DFT results

Crystal  Space group  Functional  Result
A15 V$_3$Ge  Pm$\bar{3}$n, no. 223  DFT (PBE)  unit cell volume (Z = 2) 108.2 Å³
HfZrGa  P63/mmc  r2SCAN+rVV10  unit cell volume (6 atoms) 115.9 Å³
tetragonal Ta1 Te8 W1  P422, no. 89  DFT (r2SCAN)  unit cell volume (Z = 1) 300.5 Å³
In5AlN6  Cm  GFN1-xTB (tight binding)  unit cell volume (24 atoms) 395.4 Å³
trigonal Ge1 Se4 Sn1  P$\bar{3}$m1, no. 164  PBE+D3(BJ)  unit cell volume 142.5 Å³; number of formula units Z 1
trigonal Bi3 La5 Pt2 Sb2  P$\bar{3}$m1, no. 164  r2SCAN+D4  unit cell volume (12 atoms) 368.6 Å³; volume per atom 30.72 Å³
rock-salt KBr  -  DFT (PBEsol)  unit cell volume 281.7 Å³; number of atoms in the cell 8; volume per atom 35.21 Å³
tetragonal Au1 Ti2  I4/mmm, no. 139  DFT (r2SCAN)  unit cell volume (Z = 2) 101.9 Å³